* SnAu2SbBi2 (space group Cm): MACE-MPA-0 (machine-learned potential) unit cell volume (12 atoms) 337.7 Å³
* F6 N1 Nb1 O2 (space group C2/m): r2SCAN+D3(BJ) (remark: doubtful) cell volume 264.0 Å³, number of atoms in the cell 20, volume per atom 13.20 Å³
* C4 Mo1 Sn1 W2 (space group P3m1): HSE cell volume (8 atoms) 104.0 Å³
* Al3 Ca2 Ga5 (space group C222): PET-MAD-S 1.6 (machine-learned potential) cell volume V 394.2 Å³, number of formula units Z 2, volume per atom 19.71 Å³
* Ga3 Ni1 Y4 (space group Imm2): r²SCAN cell volume (Z = 2) 368.3 Å³
* F1 O5 V3 (space group P-1): r2SCAN+U conventional cell volume 184.5 Å³, number of formula units Z 2
* Ir1 Ni2 Pd1 Si4 (space group Pm): SevenNet-0 (machine-learned potential) unit cell volume (Z = 1) 108.6 Å³, volume per atom 13.58 Å³
* Al1 Ni7 (space group I4/mmm): HSE12 (remark: doubtful: the cell isn't fully relaxed) cell volume 177.5 Å³, number of formula units Z 2
* BaGaSi (space group P6/mmm): r²SCAN unit cell volume (Z = 2) 162.8 Å³
* Ba2 Bi1 O6 Sc1 (space group P4/mmm): MACE-MPA-0 (machine-learned potential) unit-cell volume (Z = 1) 155.1 Å³, volume per atom 15.51 Å³
* Au1 Br2 Cl2 K2 (space group Cmmm): MACE-MPA-0 (machine-learned potential) unit cell volume 474.7 Å³, number of atoms in the cell 14
* CsCdBr3 (space group P63/mmc): r2SCAN+U unit-cell volume 352.9 Å³, number of formula units Z 2
* thorium monosulphide (space group P6<sub>3</sub>/mmc): r²SCAN cell volume (8 atoms) 189.4 Å³
* Co2 Fe1 (space group P-3m1): MEAM (force field) unit-cell volume (3 atoms) 34.10 Å³
* Si3 Ti3 V2 (space group P6<sub>3</sub>/mcm): GGA-PBEsol cell volume (Z = 2) 223.8 Å³
* Au3 Sb1 Sr2 (space group Fmmm): r²SCAN volume of the conventional unit cell 1293 Å³, number of atoms in the cell 48, volume per atom 26.93 Å³